Simulation summary

[r²SCAN] PtSn (P213): unit cell volume (Z = 4) = 161.0 Å³
[r2SCAN+rVV10] Sr2ZnAs2 (Cmc21, orthorhombic): unit cell volume = 535.8 Å³, number of formula units Z = 4
[r²SCAN] Ga2AlB2P5 (R3m): unit cell volume (hexagonal axes) = 503.5 Å³, number of formula units Z = 3
[PBEsol] chalcopyrite-type ZnSiP2: unit cell volume (16 atoms) = 299.3 Å³, volume per atom = 18.71 Å³
[PBE] PbSi (I-4m2, tetragonal): unit cell volume (Z = 2) = 98.61 Å³
[r2SCAN+rVV10] Rb2Te2 (P-62m): unit cell volume = 559.6 Å³, number of atoms in the cell = 12
[r²SCAN] Pd2Ni3B2 (C2/m, monoclinic): unit cell volume (14 atoms) = 144.3 Å³
[r2SCAN-L] BeCN2 (I-4m2, tetragonal): unit cell volume (8 atoms) = 75.56 Å³, volume per atom = 9.445 Å³
[r²SCAN] CrRh3Pt12 (P4/mmm, tetragonal): unit cell volume (Z = 1) = 238.6 Å³
[MACE-MPA-0 (machine-learned potential)] ScInSe3 (Cm, monoclinic): unit cell volume (20 atoms) = 516.7 Å³
[PET-OMat-S (machine-learned potential)] MoVN2 (Pmm2, orthorhombic): unit cell volume (4 atoms) = 37.67 Å³
[r²SCAN] CaBeC (P4/nmm): unit cell volume = 86.76 Å³, number of formula units Z = 2
[r²SCAN] CdZn2SeTe2 (Imm2, orthorhombic): unit cell volume (12 atoms) = 342.8 Å³
[PBE] K3Zn2HgSb3 (R32, rhombohedral): unit cell volume (hexagonal axes, 27 atoms) = 922.4 Å³, volume per atom = 34.16 Å³
[r2SCAN+rVV10] ScInTe3 (Fddd, orthorhombic): unit cell volume = 2510 Å³, number of atoms in the cell = 80, volume per atom = 31.37 Å³
[r²SCAN] C49 TiGe2: unit cell volume = 192.9 Å³, number of formula units Z = 4